Crystal, Space group, System, Method, Remark, Result
Ti₃NiPt₂GaAl₂, Amm2, -, r2SCAN, -, EFG V_zz (Ni) 0.44 ×10²¹ V/m²; Ni quadrupolar coupling constant C_Q (absolute value) 1.72 MHz; highest nuclear quadrupole resonance frequency of nickel 0.863 MHz; EFG V_zz (Ga) 4.21 ×10²¹ V/m²; EFG asymmetry parameter η at the Ga site 0.34
ordered Ge₀.₁₂₅Si₀.₈₇₅, P4̄3m, -, r2SCAN+rVV10, -, shear modulus of elasticity 67 GPa; Young's modulus E 163 GPa
TiAu₄ intermetallic, I4/m, -, r2SCAN, -, density ρ 16.34 g/cm^3; energy relative to competing phases -12 meV/atom; D(E_F) 0.38 per eV per atom
Y₂Ni₃PtIn₂ intermetallic, P3m1, -, r2SCAN, -, unscreened free-carrier plasma energy ħω_p 4.41 eV; smallest principal value of unscreened ħω_p 3.62 eV; position of the lowest plasmon resonance 12.85 eV; LSPR quality factor −ε′/ε″ (λ = 633 nm) 0.34; solar absorptance α_s (opaque) 39 %; visible light transmittance of a 10 nm film 32 %
WS₂/Mo₀.₂₅W₀.₇₅Te₂ van der Waals heterostructure, -, -, r2SCAN+rVV10, -, interlayer adhesion energy 17.59 meV/Å²; vertical distance between the layers 3.657 Å; interlayer dipole step 0.059 eV
Cu₂OF₂, Fddd, -, r2SCAN, -, C44 4.1 GPa; C55 5.9 GPa; C66 45.8 GPa
diamond cubic Si, Fd3̄m, substitutional Ga impurity next to a substitutional Zn impurity, HSE06, -, "complex binding energy ((Ga_Si–Zn_Si)[0] formed from Ga_Si[-1] + Zn_Si[+1], > 0 is attractive) 1.18 eV; complex binding energy ((Ga_Si–Zn_Si)[-1] formed from Ga_Si[-1] + Zn_Si[0], > 0 is attractive) 0.95 eV"
Ta2Mn3Ge, P63/mmc, -, r2SCAN, -, volume per atom 13.9 Å^3/atom
titanium tantalum vanadium carbide TiTa₂VC₄, P2/m, -, r2SCAN, -, barycentre of the filled part of the C 2p band referenced to the Fermi energy -4.41 eV
Co5Ni4Cu3, Cm, -, r2SCAN, -, electronic DOS in a window of about ±0.4 eV centered on the Fermi energy 0.834 states/eV per atom; near-E_F spin polarization -64.59 %; largest local magnetic moment (spin contribution) 1.997 Bohr magnetons
lead yttrium iodide PbY₂I₂, R3̄m, -, r2SCAN+rVV10, -, average Bader volume per Pb atom 43.8 Å³; average Bader volume per Y atom 17.2 Å³; average Bader volume per I atom 49.1 Å³
La3CrAl3Ge2, P-62m, -, r2SCAN, -, shear modulus of elasticity 50.3 GPa; Young's modulus E 122 GPa; Poisson's ratio 0.21; density ρ 5.60 g/cm^3; bulk modulus under hydrostatic loading 69.3 GPa; A^U 0.65
AsS, P6₃mc, -, PBEsol+D3(BJ), doubtful: it includes the strain energy of another functional's geometry, ΔE (vs. C2/c phase) 424.5 meV/atom
sodium thulium bismuth sulfide Na₃TmBi₂S₆, C2/m, -, r2SCAN, 4f levels left out, calculated band-gap energy 2.39 eV
TlLu(SeO₄)₂, P3̄m1, -, r2SCAN, -, density of states effective mass for electrons 0.66 mₑ; effective density of states in the conduction band at 300 K 1.4e+19 per cm³; E_CB2 − E_CB1 1.12 eV; hole effective mass m_h* 12 mₑ; density-of-states mass m_d* for holes 18 mₑ; effective density of states at the valence band edge at 300 K 1.8e+21 per cm³
lutetium cobalt carbide LuCoC, P4/mmm, -, "PBEsol+DMFT at 600 K with a fixed double counting, paramagnetic", -, DMFT gap in the paramagnetic phase 0.0 eV; mass renormalisation factor within DMFT 2.50; electronic specific heat coefficient γ per formula unit from dynamical mean-field theory 27.3 mJ/(mol K²); largest instantaneous local magnetic moment along one axis from DMFT 1.55 Bohr magnetons; largest long-lived local moment of the paramagnet along a single axis from dynamical mean-field theory 0.70 Bohr magnetons
BaIrIn₄ intermetallic, Pmma, -, r2SCAN, -, bulk modulus B_0 55 GPa
C₁₂H₈O₂, P2₁/c, -, r2SCAN+rVV10 shifted to the HSE06 gap, -, calculated E_onset − E_g 0.29 eV; direct absorption onset at α = 10 μm⁻¹ 2.00 eV; ideal solar cell efficiency for a 0.5 μm thick absorber with direct absorption only 21.6 %
barium magnesium fluoride Ba₂Mg₃F₁₀, C2/m, "Li atom occupying a Mg lattice site, Wyckoff position 4i (0.32, 0, 0.98)", DD-RSH-CAM, further charges may be stable, (+1/0) charge transition level above the VBM 0.60 eV; (+1/0) charge transition level below the CBM 12.80 eV; (0/-1) charge transition level above the VBM 4.11 eV; (0/-1) charge transition level below the CBM 9.30 eV
B-Nb2O5, C2/c, "F on O's site, site 8f at 0.11 0.45 0.97", DD-RSH-CAM, further charges may be stable, emission FWHM at 300 K for hole capture in charge state 0 0.72 eV
C₁₆H₁₄FeN₆S₄, P1̄, -, r2SCAN+rVV10, -, effective hole mass parallel to a 2.8 mₑ
ordered Sc₀.₅Al₀.₅N, Pmc2₁, "N self-interstitial, at the allowed chemical potentials that minimize its formation energy", r2SCAN with HSE06 band edges, -, "defect formation energy ΔH_D,q (q = +3, E_F = E_V) 1.37 eV; defect formation energy ΔH_D,q (q = +2, E_F = E_V) 1.11 eV; defect formation energy ΔH_D,q (q = +1, E_F = E_V) 1.76 eV; defect formation energy ΔH_D,q (q = 0, E_F = E_V) 2.84 eV; defect formation energy ΔH_D,q (q = -1, E_F = E_V) 4.63 eV; defect formation energy ΔH_D,q (q = -2, E_F = E_V) 9.02 eV"
Ca5MnPb3, P63/mcm, -, r2SCAN, -, worst-axis resistivity scaling figure of merit ρ_0 × λ 68.9 ×10⁻¹⁶ Ω m²
černýite (Cu₂CdSnS₄), -, -, HSE06 with spin–orbit coupling, -, "Seebeck coefficient S (undoped, DOS scattering, 600 K) -896 μV K⁻¹; Seebeck coefficient S (undoped, DOS scattering, 900 K) -591 μV K⁻¹"
Ba₃Ca₂Si₂N₆, C2/c, "neutral N vacancy, 8f site at (0.17, 0.1, 0.66), N-rich conditions", r2SCAN, -, defect formation enthalpy ΔH_f 3.44 eV
ScAgZn₂ intermetallic, F4̄3m, -, HSE06, -, bulk modulus B_0 86 GPa
Fe₃CoNi₃ intermetallic, R3m, "(112̄0) facet, d_slab = 6.2 Å", PBEsol, -, electronic DOS in a window of about ±0.2 eV centered on the Fermi energy 1.029 states/eV per atom; near-E_F spin polarization -70.84 %; largest local magnetic moment (spin contribution) 2.965 Bohr magnetons
a-As₁₆Sb₄₄Te₄₀, -, -, r2SCAN with HSE06's shift, a learned potential made the glass, real part of the refractive index at 1550 nm 5.407
zirconium beryllium silicide ZrBeSi, P6₃/mmc, (112̄4) facet, r2SCAN, -, surface formation energy 2.18 J m-2
CsGdZnTe3, Cmcm, -, r2SCAN+rVV10 and PBEsol, -, static dielectric constant 12.3
Ge₂SiC₂, C2/m, -, r2SCAN, -, formation energy 0.68 eV/atom
Cu₄Au₄Al₃ intermetallic, I4/mmm, -, r2SCAN, -, C11 159 GPa; C12 147 GPa; C13 128 GPa; C33 243 GPa; C44 67.5 GPa; C66 63.8 GPa